{"formula": "Al1 As2 Ga1 In1 P1", "sg": "Cm, monoclinic", "xc": "DD-r2SCANH+SOC", "calculated band-gap energy [eV]": 1.26}
{"formula": "Zn4OF6", "sg": "P42/nmc", "xc": "DFT-HSE06", "calculated band-gap energy [eV]": 5.18}
{"formula": "Cs1 F5 Na1 Nb1 O1", "sg": "Pbcn, orthorhombic", "xc": "DFT-r2SCAN", "calculated band-gap energy [eV]": 5.13}
{"formula": "ordered SrAl3.5Ga0.5S7", "sg": "P1, triclinic", "xc": "DFT-HSE06", "calculated band-gap energy [eV]": 3.59}
{"formula": "Nb2 O6 Pb1", "sg": "P-3, trigonal", "xc": "G0W0 with spin-orbit coupling", "calculated band-gap energy [eV]": 3.99}
{"formula": "As2 Fe1 Zr1", "sg": "P4/nmm, tetragonal", "xc": "DFT-HSE06", "calculated band-gap energy [eV]": 0.00}
{"formula": "Hf1 Pt1", "sg": "Pmma, orthorhombic", "xc": "HISS", "calculated band-gap energy [eV]": 0.00}
{"formula": "MgTiIrCu", "sg": "F-43m", "xc": "DFT-HSE06", "calculated band-gap energy [eV]": 0.00}
{"formula": "Co2 Ni1 Rh1", "sg": "Pmm2, orthorhombic", "case": "-0.75% biaxial strain in the (001) plane", "xc": "DFT-r2SCAN", "calculated band-gap energy [eV]": 0.00}
{"formula": "Cd1 Pb1 Rb2 Te4", "sg": "I-42m, tetragonal", "xc": "evGW@r2SCAN", "calculated band-gap energy [eV]": 0.97}
{"formula": "eta carbide (Fe2C)", "xc": "optB88-vdW", "calculated band-gap energy [eV]": 0.00}
{"formula": "ZrTiPt2Si2", "sg": "P-4m2", "case": "-0.8% biaxial strain in the (100) plane", "xc": "MS1", "calculated band-gap energy [eV]": 1.23}
{"formula": "Bi1 P1 Rb2 Yb2", "sg": "P4mm, tetragonal", "xc": "DFT-HSE06", "calculated band-gap energy [eV]": 1.30}
{"formula": "ordered AgIn0.5Ga0.5TeSe", "sg": "C2, monoclinic", "xc": "DFT-HSE06", "calculated band-gap energy [eV]": 1.11}
{"formula": "Ni5Ge", "sg": "C2/m", "case": "+2% biaxial strain in the (100) plane, other dimensions held", "xc": "DFT-r2SCAN", "calculated band-gap energy [eV]": 0.00}
{"formula": "I1 Se1 Zr1", "sg": "Pmmn, orthorhombic", "xc": "DFT-HSE06", "calculated band-gap energy [eV]": 0.00}
{"formula": "P1 Pt1 Ti1", "sg": "Pnma, orthorhombic", "xc": "DFT-r2SCAN", "calculated band-gap energy [eV]": 0.00}
{"formula": "Ba2NiTe4O10Cl2", "sg": "P-1", "xc": "DFT-HSE06", "calculated band-gap energy [eV]": 4.51}
{"formula": "Hf5Ti3Ta6", "sg": "Pm", "case": "on the lattice of Hf5Ti3Mo6", "xc": "DFT-HSE06", "calculated band-gap energy [eV]": 0.00}
{"formula": "O7 P3", "sg": "Pnma, orthorhombic", "xc": "DFT-HSE06", "calculated band-gap energy [eV]": 6.46}
{"formula": "Fe9 Ga7 O24", "sg": "P1, triclinic", "xc": "DFT-HSE06", "calculated band-gap energy [eV]": 3.38}
{"formula": "Cr1 Li1 Te2", "sg": "P-3m1, trigonal", "case": "spins 120° spiral", "xc": "DFT (LDA)", "remark": "doubtful: the gap is so narrow that the bands may be crossed or inverted", "calculated band-gap energy [eV]": 0.03}
{"formula": "B6 H10 N6", "sg": "C2/c, monoclinic", "xc": "DFT-HSE06", "calculated band-gap energy [eV]": 5.59}
{"formula": "Hf1 Na1 O6 Sb1 Sr1", "sg": "F-43m, cubic", "xc": "DFT-r2SCAN", "calculated band-gap energy [eV]": 4.44}
{"formula": "Cd1 F6 Li3", "sg": "R3, rhombohedral", "xc": "DFT-r2SCAN", "calculated band-gap energy [eV]": 0.00}
{"formula": "4H-SiC", "xc": "DFT-HSE06", "calculated band-gap energy [eV]": 3.14, "measured": "band gap = 3.3 eV (4H)"}
{"formula": "CmNiPb", "sg": "Pnma, orthorhombic", "xc": "DFT-r2SCAN", "calculated band-gap energy [eV]": 0.00}
{"formula": "Ca2 Cu2 Si2 Sr1", "sg": "R-3m, rhombohedral", "xc": "DFT-HSE06", "calculated band-gap energy [eV]": 0.00}
{"formula": "ordered Sn0.375Si0.625C", "sg": "P3m1, trigonal", "case": "at 0.5 GPa", "xc": "DFT-HSE06", "calculated band-gap energy [eV]": 0.00}
{"formula": "As1 Mo6 Si1", "sg": "Pm-3, cubic", "xc": "DFT-HSE06", "calculated band-gap energy [eV]": 0.00}
{"formula": "Na3 Pu2 S6 Sn1", "sg": "C2/m, monoclinic", "xc": "DFT-HSE06", "calculated band-gap energy [eV]": 0.00}
{"formula": "Ba1 Bi2 O12 Si3 Te1", "sg": "P2_13, cubic", "xc": "DFT-HSE06", "calculated band-gap energy [eV]": 5.03}